Calculated properties

1. Ga₂Al₂BP₅ (R3m): r2SCAN+rVV10 volume of the unit cell (hexagonal axes) 557.6 Å³, number of atoms in the cell 30
2. Fe3RuSi4 (R3): r2SCAN volume of the unit cell (hexagonal axes, 24 atoms) 278.4 Å³
3. Ga4Al4Se7S (P3m1): HSE06+D3 volume of the unit cell 396.1 Å³, number of formula units Z 1
4. AlHS (Pnnm): r2SCAN+D4 volume of the unit cell 205.6 Å³, number of atoms in the cell 12
5. Mg₂Pd₃Ti₂O₁₂ (P2/m): r2SCAN+U volume of the unit cell 232.4 Å³, number of atoms in the cell 19
6. Hf3Pt (Pm-3n): PBEsol volume of the unit cell 151.3 Å³, number of atoms in the cell 8
7. Rh₂NiAl₃ (P4/mmm): r2SCAN volume of the unit cell (6 atoms) 76.50 Å³
8. 6H-BaGeO₃ (P6₃/mmc): r2SCAN volume of the unit cell 372.6 Å³, number of atoms in the cell 30
9. zincblende CdSe: PBEsol volume of the unit cell 226.4 Å³, number of formula units Z 4
10. KHg₄Bi₂As (P4/mmm): WC volume of the unit cell 234.1 Å³, number of atoms in the cell 8
11. Ti₂Mo₂S₅Te₃ (P3m1): r2SCAN+D3(BJ)-ATM volume of the unit cell 257.6 Å³, number of formula units Z 1
12. Ti₂Mn₃Au (P6₃/mmc): HSE06 volume of the unit cell 163.3 Å³, number of formula units Z 2
13. KZrAsO₅ (C2/c): r2SCAN volume of the unit cell (32 atoms) 466.7 Å³, volume per atom 14.59 Å³
14. SnSi3CGe3 (P3m1): PET-OMAD-S (machine-learned potential) volume of the unit cell 158.0 Å³, number of atoms in the cell 8
15. Ta₂Co₂AlSb (I4̄2d): r2SCAN volume of the unit cell 393.4 Å³, number of atoms in the cell 24
16. cubic SrTiO₃: LAK volume of the unit cell 61.28 Å³, number of atoms in the cell 5
17. Ba3FeTa2O9 (P-3m1): PBEsol volume of the unit cell (Z = 1) 201.3 Å³
18. MnCo₄Ga₃ (Pmmm): MACE-MPA-0 (machine-learned potential) volume of the unit cell (8 atoms) 95.96 Å³, volume per atom 12.00 Å³
19. Pd₄Au₃ (Immm): EAM (force field) volume of the unit cell (Z = 2) 219.4 Å³, volume per atom 15.67 Å³
20. YZr₃N₄ (P4/mmm): r2SCAN volume of the unit cell 100.9 Å³, number of formula units Z 1
21. Ni2Ag2Zn (I4/mmm): r2SCAN volume of the unit cell (Z = 2) 135.6 Å³
22. Rb₃Ta₂AsS₁₁ (Cc): PBE0 volume of the unit cell 1909 Å³, number of formula units Z 4
23. CuZnS₂ (I4̄2d): r2SCAN volume of the unit cell (16 atoms) 294.2 Å³, volume per atom 18.39 Å³
24. In₂GaPSb₂ (I4̄m2): LDA volume of the unit cell (Z = 2) 344.0 Å³
25. In2GaAs2Sb (P1): CAM-B3LYP volume of the unit cell 169.8 Å³, number of formula units Z 1
26. BaSrHf₂O₆ (I4̄2m): MACE-MPA-0 (machine-learned potential) volume of the unit cell 288.4 Å³, number of formula units Z 2
27. MgNiZrO₄ (P4₁22): r2SCAN+U volume of the unit cell (Z = 4) 327.0 Å³
28. MgPbF₆ (Fm3̄m): MS0 volume of the unit cell (Z = 4) 529.6 Å³
29. scheelite-type SrWO₄: sX-LDA volume of the unit cell 330.9 Å³, number of formula units Z 4
30. Rh (Fm-3m): r2SCAN+rVV10 volume of the unit cell 54.32 Å³, number of atoms in the cell 4
31. ordered Sn₀.₅Ge₀.₅ (P3̄m1): PBEsol volume of the unit cell (4 atoms) 114.5 Å³
32. C₁₆H₁₁ClO (P1): HSE06+D3 volume of the unit cell 298.5 Å³, number of formula units Z 1, volume per atom 10.29 Å³